Simulation summary

Calculations on CaPbTe2 (space group R-3m) with DFT (r2SCAN) yield a frequency of the lowest Γ-point optical mode (negative values denote imaginary frequencies) of 51.92 1/cm, a mean phonon thermal conductivity κ_ph at a temperature of 300 K of 1.469 W/m·K, a c-axis lattice thermal conductivity at 300 K of 1.520 W/m·K and a directionally averaged lattice thermal conductivity at 300 K without isotope scattering of 1.478 W/m·K.
With r2SCAN+D3(BJ), we obtain for monoclinic As2Se3 (space group C2/m) a frequency of the lowest Γ-point optical mode (negative values denote imaginary frequencies) of 45.16 1/cm.
With PET-OMat-S (machine-learned potential), we obtain for trigonal RuCo2Ag (space group P3m1) (at 3 GPa) a frequency of the lowest Γ-point optical mode (negative values denote imaginary frequencies) of 65.74 1/cm.
Calculations on trigonal LuAl2Si2 (space group P-3m1) (+1.6% biaxial strain in the (0001) plane) with PET-OMat-S (machine-learned potential) yield a frequency of the lowest Γ-point optical mode (negative values denote imaginary frequencies) of 140.5 1/cm.